First-principles data

Within r²SCAN, Y₅Ir₂O₁₂ (space group C2/m) (remark: doubtful) is found to have a Voigt–Reuss–Hill shear modulus of 67.74 GPa, a Young's modulus E in the Hill approximation of 178.6 GPa, a ν_VRH of 0.319, a longitudinal sound speed in the polycrystalline material of 6.143 km/s, a speed of sound (shear waves, polycrystal) of 3.170 km/s and an elastic Debye temperature θD of 446.7 K.

Within MACE-MPA-0 (machine-learned potential), SrB₂ZrS₃O₃ (space group P1) is found to have a Voigt–Reuss–Hill shear modulus of 27.34 GPa, a Young's modulus E in the Hill approximation of 72.14 GPa, a ν_VRH of 0.319, a longitudinal sound speed in the polycrystalline material of 5.477 km/s, a speed of sound (shear waves, polycrystal) of 2.823 km/s and an elastic Debye temperature θD of 368.3 K.

HfTa₃P₄ (space group Pm3̄m) was studied in HSE, where its Voigt–Reuss–Hill shear modulus equals 104.6 GPa, its Young's modulus E in the Hill approximation equals 265.0 GPa, its C11 equals 487.7 GPa, its C12 equals 40.47 GPa, its C44 equals 59.40 GPa and its ν_VRH equals 0.267.

Ba₂YO₄ (space group I4/mmm) was studied in GGA-PBEsol, where its Voigt–Reuss–Hill shear modulus equals 42.66 GPa, its Young's modulus E in the Hill approximation equals 110.1 GPa, its C11 equals 157.3 GPa, its C12 equals 40.98 GPa, its C13 equals 56.70 GPa and its C33 equals 168.3 GPa.

Within PET-MAD-S 1.6 (machine-learned potential), Lu₂MoO₆ (space group I4̄2m) is found to have a Voigt–Reuss–Hill shear modulus of 44.82 GPa, a Young's modulus E in the Hill approximation of 121.0 GPa, a C11 of 167.3 GPa, a C12 of 123.8 GPa, a C13 of 100.7 GPa and a C33 of 229.9 GPa.

K4SrCd3Bi4 (space group I-42m) was studied in GGA-PBEsol, where its Voigt–Reuss–Hill shear modulus equals 10.02 GPa, its Young's modulus E in the Hill approximation equals 25.67 GPa, its highest phonon frequency at q = 0 for the cell used in the calculation equals 150.6 cm-1, its mixing energy relative to KSrBi and KCdBi in the P4/nmm structure equals -4.836 meV atom⁻¹, its ν_VRH equals 0.281 and its longitudinal sound speed in the polycrystalline material equals 2.436 km/s.

Within PET-OMat-S (machine-learned potential), Ni₂InSn₃ (space group P4₂/mcm) is found to have a Voigt–Reuss–Hill shear modulus of 26.41 GPa, a Young's modulus E in the Hill approximation of 71.14 GPa, a highest phonon frequency at q = 0 for the cell used in the calculation of 180.4 cm-1, a relative energy vs. Pn3̄m ordering of 6.002 meV atom⁻¹, a ν_VRH of 0.347 and a longitudinal sound speed in the polycrystalline material of 3.757 km/s.

Within MACE-MPA-0+D3(BJ) (machine-learned potential), KH₂OCl (space group Pmma) is found to have a Voigt–Reuss–Hill shear modulus of 5.45 GPa, a Young's modulus E in the Hill approximation of 14.76 GPa, a ν_VRH of 0.354, a longitudinal sound speed in the polycrystalline material of 3.791 km/s, a speed of sound (shear waves, polycrystal) of 1.801 km/s and an elastic Debye temperature θD of 228.9 K.

Within MACE-MPA-0 (machine-learned potential), B₃N₂P (space group P3m1) is found to have a Voigt–Reuss–Hill shear modulus of 135.1 GPa, a Young's modulus E in the Hill approximation of 345.4 GPa, a C11 of 372.8 GPa, a C12 of 132.1 GPa, a C13 of 203.3 GPa and a C33 of 626.3 GPa.

Within PET-OMat-S (machine-learned potential), Li₂TlGaTe₄ (space group I4̄) is found to have a Voigt–Reuss–Hill shear modulus of 11.26 GPa, a Young's modulus E in the Hill approximation of 29.24 GPa, a C11 of 32.84 GPa, a C12 of 18.79 GPa, a C13 of 19.69 GPa and a C33 of 35.66 GPa.

BaYSi4 (space group P6/mmm) was studied in PET-OMat-S (machine-learned potential), where its Voigt–Reuss–Hill shear modulus equals 21.09 GPa, its Young's modulus E in the Hill approximation equals 56.83 GPa, its C11 equals 86.80 GPa, its C12 equals 71.65 GPa, its C13 equals 36.35 GPa and its C33 equals 98.39 GPa.

Within MACE-MPA-0 (machine-learned potential), ordered CdGe₀.₅Si₀.₅As₂ (space group I4̄2m) is found to have a Voigt–Reuss–Hill shear modulus of 14.74 GPa, a Young's modulus E in the Hill approximation of 40.36 GPa, a C11 of 56.65 GPa, a C12 of 39.58 GPa, a C13 of 52.40 GPa and a C33 of 93.36 GPa.

MgTiGa₂ (space group P4/mmm) was studied in PET-OMAD-S (machine-learned potential), where its Voigt–Reuss–Hill shear modulus equals 53.85 GPa, its Young's modulus E in the Hill approximation equals 132.8 GPa, its C11 equals 131.7 GPa, its C12 equals 42.49 GPa, its C13 equals 62.26 GPa and its C33 equals 158.7 GPa.

Within MACE-MPA-0 (machine-learned potential), A15 Ta₃Pt is found to have a Voigt–Reuss–Hill shear modulus of 105.2 GPa, a Young's modulus E in the Hill approximation of 282.9 GPa, a C11 of 493.6 GPa, a C12 of 210.6 GPa, a C44 of 86.06 GPa and a highest phonon frequency at q = 0 for the cell used in the calculation of 146.2 cm-1.

Within PET-OMat-S (machine-learned potential), Ta₁₂NiRh₃ (space group Fm3̄) is found to have a Voigt–Reuss–Hill shear modulus of 83.15 GPa, a Young's modulus E in the Hill approximation of 219.4 GPa, a C11 of 390.0 GPa, a C12 of 108.5 GPa, a C44 of 57.62 GPa and a ν_VRH of 0.319.

Within SevenNet-0 (machine-learned potential), Li₃LuBi₂ (space group P3̄m1) is found to have a Voigt–Reuss–Hill shear modulus of 16.57 GPa, a Young's modulus E in the Hill approximation of 44.08 GPa, a C11 of 73.75 GPa, a C12 of 33.32 GPa, a C13 of 29.42 GPa and a C33 of 60.37 GPa.

SrPbSSe (space group R3m) (fixed SrCaSSe cell) was studied in MACE-MPA-0 (machine-learned potential), where its Voigt–Reuss–Hill shear modulus equals 29.64 GPa, its Young's modulus E in the Hill approximation equals 77.02 GPa, its C11 equals 101.8 GPa, its C12 equals 36.31 GPa, its C13 equals 52.57 GPa and its C33 equals 88.57 GPa.

Within MACE-MPA-0 (machine-learned potential), Hf₂Zr₂MnFe₃ (space group P4/mmm) (superlattice, 4/4 stacking) is found to have a Voigt–Reuss–Hill shear modulus of 71.15 GPa, a Young's modulus E in the Hill approximation of 182.4 GPa, a C11 of 266.9 GPa, a C12 of 77.64 GPa, a C13 of 75.52 GPa and a C33 of 262.4 GPa.

ordered BiTa₀.₅Nb₀.₅O₄ (space group P2) (superlattice, 1/1 stacking) was studied in MACE-MPA-0 (machine-learned potential), where its Voigt–Reuss–Hill shear modulus equals 44.42 GPa, its Young's modulus E in the Hill approximation equals 115.2 GPa, its highest phonon frequency at q = 0 for the cell used in the calculation equals 720.4 cm-1, its ν_VRH equals 0.296, its longitudinal sound speed in the polycrystalline material equals 4.337 km/s and its speed of sound (shear waves, polycrystal) equals 2.333 km/s.

In2Ga3P3Sb2 (space group R3m) was studied in PET-OMAD-S (machine-learned potential), where its Voigt–Reuss–Hill shear modulus equals 26.62 GPa, its Young's modulus E in the Hill approximation equals 69.11 GPa, its C11 equals 92.61 GPa, its C12 equals 38.05 GPa, its C13 equals 33.85 GPa and its C33 equals 118.0 GPa.

AgCuAlTe3 (space group P1) was studied in SevenNet-l3i5 (machine-learned potential), where its Voigt–Reuss–Hill shear modulus equals 12.49 GPa, its Young's modulus E in the Hill approximation equals 34.01 GPa, its highest phonon frequency at q = 0 for the cell used in the calculation equals 299.4 cm-1, its ν_VRH equals 0.362, its longitudinal sound speed in the polycrystalline material equals 3.263 km/s and its speed of sound (shear waves, polycrystal) equals 1.518 km/s.

Within PET-MAD-S 1.6 (machine-learned potential), LaSc₅N₆ (space group P3̄m1) is found to have a Voigt–Reuss–Hill shear modulus of 140.8 GPa, a Young's modulus E in the Hill approximation of 332.2 GPa, a C11 of 351.7 GPa, a C12 of 76.02 GPa, a C13 of 78.56 GPa and a C33 of 389.4 GPa.

Within MACE-MPA-0 (machine-learned potential), Ti₂Ru₂CoCuAl₂ (space group I4̄) is found to have a Voigt–Reuss–Hill shear modulus of 89.29 GPa, a Young's modulus E in the Hill approximation of 231.5 GPa, a highest phonon frequency at q = 0 for the cell used in the calculation of 361.6 cm-1, a total energy minus that of the P4̄m2 configuration in which 100% of pairs are unlike of -8.930 meV atom⁻¹, a ν_VRH of 0.296 and a longitudinal sound speed in the polycrystalline material of 6.540 km/s.

ordered Na₀.₅Cs₀.₅BaCl₃ (space group R3) was studied in PET-MAD-S 1.6+D3(BJ) (machine-learned potential), where its Voigt–Reuss–Hill shear modulus equals 5.42 GPa, its Young's modulus E in the Hill approximation equals 14.84 GPa, its C11 equals 26.35 GPa, its C12 equals 16.98 GPa, its C13 equals 15.26 GPa and its C33 equals 23.93 GPa.

Hf₂TiPd₄P₄ (space group Pm) was studied in PET-OMAD-S (machine-learned potential), where its Voigt–Reuss–Hill shear modulus equals 58.51 GPa, its Young's modulus E in the Hill approximation equals 155.7 GPa, its ν_VRH equals 0.331, its longitudinal sound speed in the polycrystalline material equals 5.035 km/s, its speed of sound (shear waves, polycrystal) equals 2.532 km/s and its elastic Debye temperature θD equals 337.0 K.

Within GGA-PBEsol, BaCa₂PSb (space group P4mm) is found to have a Voigt–Reuss–Hill shear modulus of 11.44 GPa, a Young's modulus E in the Hill approximation of 30.26 GPa, a C11 of 61.79 GPa, a C12 of 13.10 GPa and a C13 of 23.02 GPa.

Zn₃Se₂Te (space group P3m1) was studied in Stillinger-Weber (force field), where its Voigt–Reuss–Hill shear modulus equals 32.38 GPa, its Young's modulus E in the Hill approximation equals 85.23 GPa, its C11 equals 141.8 GPa, its C12 equals 64.49 GPa, its C13 equals 46.72 GPa and its C33 equals 107.7 GPa.

VRuBi (space group F4̄3m) was studied in PET-MAD-S 1.6 (machine-learned potential), where its Voigt–Reuss–Hill shear modulus equals 18.86 GPa, its Young's modulus E in the Hill approximation equals 54.46 GPa, its C11 equals 239.4 GPa, its C12 equals 121.0 GPa, its C44 equals 6.52 GPa and its ν_VRH equals 0.443.

Within GGA-PBEsol, ordered HgS₀.₄Se₀.₄Te₀.₂ (space group R3m) is found to have a Voigt–Reuss–Hill shear modulus of 14.11 GPa, a Young's modulus E in the Hill approximation of 38.76 GPa, a C11 of 70.96 GPa, a C12 of 44.58 GPa, a C13 of 36.55 GPa and a C33 of 83.43 GPa.

Within GGA-PBEsol, Hf₃SnO₈ (space group P4̄3m) is found to have a Voigt–Reuss–Hill shear modulus of 58.22 GPa, a Young's modulus E in the Hill approximation of 161.6 GPa, a C11 of 390.5 GPa, a C12 of 163.1 GPa and a C44 of 35.91 GPa.

Hg4CdSe4Te (space group Imm2) was studied in MACE-MPA-0 (machine-learned potential), where its Voigt–Reuss–Hill shear modulus equals 13.48 GPa, its Young's modulus E in the Hill approximation equals 36.22 GPa, its ν_VRH equals 0.344, its longitudinal sound speed in the polycrystalline material equals 2.839 km/s, its speed of sound (shear waves, polycrystal) equals 1.386 km/s and its elastic Debye temperature θD equals 145.8 K.

V₂CrRh₅ (space group Imm2) was studied in PET-OMat-S (machine-learned potential), where its Voigt–Reuss–Hill shear modulus equals 100.3 GPa, its Young's modulus E in the Hill approximation equals 259.4 GPa, its highest phonon frequency at q = 0 for the cell used in the calculation equals 268.7 cm-1, its total energy minus that of the Amm2 configuration in which 100% of pairs are unlike equals 16.85 meV atom⁻¹, its ν_VRH equals 0.293 and its longitudinal sound speed in the polycrystalline material equals 5.791 km/s.